Simulation summary

Cu2FeAl (space group P4/mmm) | r2SCAN | distance to the convex hull 86 meV/atom | cohesive energy E_c 4.12 eV atom⁻¹ | N(E_F) 0.48 per eV per atom | γ_band 4.56 mJ/(mol K²) | ρ_calc 7.21 g/cm^3
La4Rh7P6 (space group Im-3m) | r2SCAN | distance to the convex hull 208 meV/atom | cohesive energy E_c 5.44 eV atom⁻¹ | N(E_F) 0.50 per eV per atom | γ_band 20.1 mJ/(mol K²) | ρ_calc 8.04 g/cm^3
CuFe2(AsO4)2(OH)2 (space group P-1) | r2SCAN+U | heat capacity C_v at 50 K 41 J/(mol K) | heat capacity C_v at 100 K 114 J/(mol K) | heat capacity C_v at 200 K 223 J/(mol K) | heat capacity C_v at 298 K 287 J/(mol K) | heat capacity C_v at 600 K 366 J/(mol K) | heat capacity C_v at 1000 K 393 J/(mol K)
Sc3NiRh2Sn3 (space group P-62m) | r2SCAN | distance to the convex hull 0.0 meV/atom | cohesive energy E_c 4.99 eV atom⁻¹ | N(E_F) 0.27 per eV per atom | γ_band 5.76 mJ/(mol K²) | ρ_calc 7.68 g/cm^3 | formation energy with SOC -0.837 eV atom⁻¹
YHf4Ir5 (space group P4/mmm) | r2SCAN | distance to the convex hull 51 meV/atom | cohesive energy E_c 7.48 eV atom⁻¹ | N(E_F) 0.61 per eV per atom | γ_band 14.3 mJ/(mol K²) | ρ_calc 16.19 g/cm^3 | formation energy with SOC -0.959 eV atom⁻¹
copper gallium telluride (CuGaTe2) (space group R3m) | r2SCAN+rVV10 | distance to the convex hull 61 meV/atom | cohesive energy E_c 3.30 eV atom⁻¹ | N(E_F) 0.14 per eV per atom | γ_band 1.32 mJ/(mol K²) | ρ_calc 5.96 g/cm^3 | formation energy with SOC -0.252 eV atom⁻¹ [experimental value: CuGaTe2 (I-42d): cohesive energy 3.239 eV per atom (heat of atomization), formation enthalpy -168.2 kJ/mol; CuGaTe2 (chalcopyrite, I-42d): density 5.99 g/cm³]
UPd2Sn (space group Pnma) | r2SCAN | distance to the convex hull 33 meV/atom | cohesive energy E_c 4.78 eV atom⁻¹ | N(E_F) 0.77 per eV per atom | γ_band 7.28 mJ/(mol K²) | ρ_calc 11.63 g/cm^3 | formation energy with SOC -0.546 eV atom⁻¹ [experimental value: Sommerfeld coefficient 80 mJ/(mol K²) (YPd2Si type, low-temperature C/T, lowest T or extrapolated to 0 K)]
bismuth oxyfluoride (BiOF) (space group Pnma) | r2SCAN+rVV10 | heat capacity C_v at 50 K 18.9 J/(mol K) | heat capacity C_v at 100 K 38.4 J/(mol K) | heat capacity C_v at 200 K 57.9 J/(mol K) | heat capacity C_v at 298 K 65.7 J/(mol K) | heat capacity C_v at 600 K 72.3 J/(mol K) | heat capacity C_v at 1000 K 73.8 J/(mol K)
L21 Cu2MnIn | r2SCAN | distance to the convex hull 25 meV/atom | cohesive energy E_c 3.41 eV atom⁻¹ | N(E_F) 0.34 per eV per atom | γ_band 3.16 mJ/(mol K²) | ρ_calc 8.39 g/cm^3 [experimental value: density 8.24 g/cm³ (Heusler)]
CuHgZrI6 (space group Cm) | r2SCAN+rVV10 | distance to the convex hull 78 meV/atom | cohesive energy E_c 2.80 eV atom⁻¹ | N(E_F) 0.16 per eV per atom | γ_band 3.51 mJ/(mol K²) | ρ_calc 5.53 g/cm^3 | formation energy with SOC -0.609 eV atom⁻¹
CaScRh (space group P4/nmm) | r2SCAN | distance to the convex hull 115 meV/atom | cohesive energy E_c 4.45 eV atom⁻¹ | N(E_F) 0.45 per eV per atom | γ_band 3.18 mJ/(mol K²) | ρ_calc 4.40 g/cm^3
Zr2SnGeO8 (space group Cmmm) | r2SCAN | min. optical phonon freq. at Γ (imag. as negative) 96.37 cm-1 | α_V/3 (300 K) 3.558 ×10⁻⁶ K⁻¹ | thermodynamic Grüneisen parameter γ_th at 300 K 0.874 | molar heat capacity at constant pressure and 300 K 224.9 J/(mol K) | S(298.15 K) 204.4 J/(mol K)
V3Al (space group P4/mmm), (110) surface, thickness t = 4.3 Å | PBEsol+DMFT | Sommerfeld constant 18.784 mJ/(mol K²)
Au-doped NiSn (Au on 1/10 Ni sites) | r2SCAN | ΔV/V on formation from the elements -9.58 % | formation enthalpy -0.261 eV/atom | energy above competing phases 0.0038 eV/atom
Na3PaU2S6 (space group C2/m) | r2SCAN | distance to the convex hull 15 meV/atom | cohesive energy E_c 4.93 eV atom⁻¹ | N(E_F) 0.30 per eV per atom | γ_band 8.5 mJ/(mol K²) | ρ_calc 5.80 g/cm^3 | formation energy with SOC -1.736 eV atom⁻¹
Fe2MnSi (space group P4/mmm) | r2SCAN | distance to the convex hull 41 meV/atom | cohesive energy E_c 4.53 eV atom⁻¹ | N(E_F) 0.30 per eV per atom | γ_band 2.84 mJ/(mol K²) | ρ_calc 6.94 g/cm^3
Ti6In2CN (space group Fm-3m) | r2SCAN | α_V/3 (300 K) 7.713 ×10⁻⁶ K⁻¹ | thermodynamic Grüneisen parameter γ_th at 300 K 1.531 | molar heat capacity at constant pressure and 300 K 220.3 J/(mol K) | S(298.15 K) 256.5 J/(mol K)
Sr2Rh4GaAs3 (space group P-4m2) | r2SCAN | distance to the convex hull 51 meV/atom | cohesive energy E_c 4.52 eV atom⁻¹ | N(E_F) 0.49 per eV per atom | γ_band 11.5 mJ/(mol K²) | ρ_calc 7.89 g/cm^3
W3Mo (space group P4/mmm) | PET-OMAD-S (machine-learned potential) | min. optical phonon freq. at Γ (imag. as negative) 132.8 cm-1 | α_V/3 (300 K) 5.260 ×10⁻⁶ K⁻¹ | linear thermal expansion coefficient perpendicular to the c axis at 300 K 5.159 ×10⁻⁶ K⁻¹ | linear thermal expansivity along c at 300 K 5.463 ×10⁻⁶ K⁻¹ | thermodynamic Grüneisen parameter γ_th at 300 K 1.800 | molar heat capacity at constant pressure and 300 K 95.36 J/(mol K)
La3MgAg2 (space group P4/mmm) | r2SCAN | distance to the convex hull 17 meV/atom | cohesive energy E_c 3.42 eV atom⁻¹ | N(E_F) 0.81 per eV per atom | γ_band 11.40 mJ/(mol K²) | ρ_calc 6.27 g/cm^3
Hf2VS3Te3 (space group P3m1), keeping the Hf2NbS3Te3 lattice | PBEsol+DMFT | Sommerfeld constant 56.646 mJ/(mol K²)
Y8Cu7MgO20 (space group P1) | harmonic phonons (r2SCAN+U, with PBEsol+U's Born charges) | lattice vibrational entropy at 298 K from r²SCAN+U harmonic phonons 749 J/(mol K) | r2SCAN+U harmonic constant-volume heat capacity at 298 K 720 J/(mol K) | wavenumber of the softest cell-doubling mode from r²SCAN+U (negative when imaginary) 38 cm-1 | high-to-low edge ratio of the lowest vibrational band gap in r2SCAN with a Hubbard U correction (1 if no gap exists) 1 | r2SCAN+U maximum zone-center phonon frequency without the nonanalytic correction 638 cm-1 | wavenumber of the largest imaginary mode at the r²SCAN+U level (written as negative, 0 if absent) 0 cm-1
Ti2AuZn (space group P4/mmm) | r2SCAN | distance to the convex hull 4 meV/atom | cohesive energy E_c 3.95 eV atom⁻¹ | N(E_F) 0.60 per eV per atom | γ_band 5.64 mJ/(mol K²) | ρ_calc 9.23 g/cm^3 | formation energy with SOC -0.410 eV atom⁻¹
Na2Zn2Si2O7 (space group Ama2) | r2SCAN | S_vib(50 K) 16 J/(mol K) | S_vib(100 K) 65 J/(mol K) | S_vib(200 K) 165 J/(mol K) | S_vib(298 K) 248 J/(mol K) | S_vib(600 K) 433 J/(mol K) | S_vib(1000 K) 588 J/(mol K)
melt-quenched amorphous (Sc0.46Al0.33La0.21)2O3 | r2SCAN+rVV10 (remark: a learned potential made the glass) | vibrational entropy S_vib at 300 K 2.16 k_B per atom | ZPVE 72.2 meV/atom
Y2PdPt3Ga2 (space group P3m1) | r2SCAN | distance to the convex hull 14 meV/atom | cohesive energy E_c 5.48 eV atom⁻¹ | N(E_F) 0.48 per eV per atom | γ_band 9.12 mJ/(mol K²) | ρ_calc 11.23 g/cm^3 | formation energy with SOC -1.069 eV atom⁻¹
HfTi3Mn4 (space group P4/mmm) | r2SCAN | distance to the convex hull 55 meV/atom | cohesive energy E_c 4.24 eV atom⁻¹ | N(E_F) 1.22 per eV per atom | γ_band 23.12 mJ/(mol K²) | ρ_calc 7.23 g/cm^3 | formation energy with SOC -0.083 eV atom⁻¹
Ba4Cu6F19 (space group I23) | r2SCAN | distance to the convex hull 21 meV/atom | cohesive energy E_c 4.44 eV atom⁻¹ | N(E_F) 0.24 per eV per atom | γ_band 16.2 mJ/(mol K²) | ρ_calc 5.15 g/cm^3
Ni7Ge (space group P-6m2), +1.2% (0001) biaxial strain | PBEsol+DMFT | Sommerfeld constant 99.04 mJ/(mol K²)
Ca2FeGaO5 (space group Pnma) | r2SCAN+U | heat capacity C_v at 50 K 22.5 J/(mol K) | heat capacity C_v at 100 K 73.8 J/(mol K) | heat capacity C_v at 200 K 144.0 J/(mol K) | heat capacity C_v at 298 K 178.2 J/(mol K) | heat capacity C_v at 600 K 210.6 J/(mol K) | heat capacity C_v at 1000 K 219.6 J/(mol K)
rhodium (Rh) (space group P63/mmc), +2% (0001) biaxial strain | PBEsol+DMFT | Sommerfeld constant 4.368 mJ/(mol K²) [experimental value: unstrained Rh (fcc, Fm-3m): Sommerfeld coefficient 4.9 mJ/(mol K²)]
Hf3Zr3MnSb2 (space group P-62m) | r2SCAN | distance to the convex hull 0.0 meV/atom | cohesive energy E_c 5.47 eV atom⁻¹ | N(E_F) 0.44 per eV per atom | γ_band 9.27 mJ/(mol K²) | ρ_calc 9.55 g/cm^3 | formation energy with SOC -0.534 eV atom⁻¹